Computed values

Task: estimate the r2SCAN result for Mg3Zr3N (Fd-3m).
Answer: unit cell volume (112 atoms) 2090 Å³

Task: estimate the r2SCANh result for CuSc31Se32S16 (C2/m).
Answer: unit cell volume 3710 Å³ and number of formula units Z 2

Task: estimate the PET-MAD-S 1.6 (machine-learned potential) result for In4YAl3N8 (Cm).
Answer: volume of the conventional unit cell (32 atoms) 438.2 Å³ and volume per atom 13.69 Å³

Task: estimate the PET-OMAD-S (machine-learned potential) result for CsNa2LaCl6 (R3).
Answer: unit cell volume (hexagonal axes) 896.0 Å³, number of atoms in the cell 30 and volume per atom 29.87 Å³

Q: What does r2SCAN+D3(BJ)-ATM+SOC give for BeCdZn2Te4 (R3m)?
A: The unit cell volume (hexagonal axes) is 678.3 Å³ and the number of formula units Z is 3.

Q: What does LDA give for ruthenium monosilicide (Pnma)?
A: The conventional cell volume (8 atoms) is 105.2 Å³.

Q: What does PBE+U give for Sr4PrMn5O15 (C2/m)?
A: The cell volume (Z = 2) is 582.5 Å³.

Q: What does MACE-MPA-0 (machine-learned potential) give for KPdF6 (R-3m)?
A: The volume of the conventional unit cell (hexagonal axes, Z = 3) is 425.0 Å³.